Computed values

With QSGW, we obtain for Te2O5 (#4) a theoretical bandgap energy of 4.69 eV.